First-principles data

## Ir₃Si (I4/mcm)
mBEEF results
theoretical bandgap energy: 0.0 eV

## Gd₃Co₂Ge₄ (C2/m), (100) surface plane, outermost layer Ge, subsurface Gd
r²SCAN results
work function φ: 3.4 eV

## Hg₂Co₃O₈ (P1̄)
r²SCAN+U results
minimum Co–O interatomic distance: 1.79 Å
minimum Hg–O interatomic distance: 2.23 Å

## VPd₇ (I4/mmm)
HSE results
density of states within about 0.2 eV of the Fermi energy: 0.466 states/eV per atom

## BaAg₂ZrS₄ (I222)
r²SCAN+rVV10 results
volume: 25 A^3/atom

## C₅H₄O₂ (Pna2₁)
r²SCAN+rVV10 shifted to the HSE06 gap results
threshold energy for direct absorption of 1 per micrometer: 4.14 eV
theoretical optical absorption onset relative to Eg: 0.12 eV
threshold energy for direct absorption of 10 per micrometer: 4.19 eV
α_direct at λ = 589 nm: 0.00 per μm
ideal solar conversion efficiency of a 0.5 micron thick PV cell without phonon-assisted absorption: 0.0 %

## BaSi₇N₁₀ (Pc), 600 K
r²SCAN results
phonon frequency below which 50% of the heat is carried for a grain size of 100 nm: 237 1/cm
phonon frequency below which 90% of the heat is carried for a grain size of 100 nm: 566 1/cm

## ZnMnGa4S8 (C2)
r²SCAN results
elastic stiffness C11: 87.5 GPa
elastic stiffness C12: 38.7 GPa
elastic stiffness C13: 13.3 GPa
elastic stiffness C22: 74.9 GPa
elastic stiffness C23: 38.8 GPa
elastic stiffness C33: 87.6 GPa